Simulation summary

Na2HfTe3 (C2/m, no. 12) | r2SCAN+rVV10 | cell volume 700.8 Å³ | number of formula units Z 4 | volume per atom 29.20 Å³